Zr2GeO6 [P-1] / r²SCAN / volume of the unit cell 391.3 Å³ / number of formula units Z 4
SnPb5Se6 [P-31m] / GFN1-xTB (tight binding) / cell volume 305.7 Å³ / number of atoms in the cell 12
Nb2CSb MAX phase / HSE06 / volume of the unit cell (Z = 2) 125.3 Å³ / volume per atom 15.66 Å³
ZrS2 [I41/amd] / GFN1-xTB (tight binding) (remark: doubtful: it relaxed to a cell whose proportions differ from the given one's by over 8%) / volume of the unit cell (Z = 4) 287.6 Å³ / volume per atom 23.97 Å³